DFT results

compound, symmetry, case, functional, result
In4As2NP, Cm, +1% uniaxial strain along [001], MACE-MPA-0 (machine-learned potential), lowest optical phonon at the zone centre (negative if imaginary) 46.55 cm⁻¹
C10H10Cl2N2O, P-1, -, r²SCAN+rVV10 shifted to the HSE06 gap, refractive index at 589 nm (nearly perpendicular to the bc plane) 1.71; refractive index at 589 nm (nearly perpendicular to the ac plane) 1.81; refractive index at 589 nm (at 7° from c) 1.84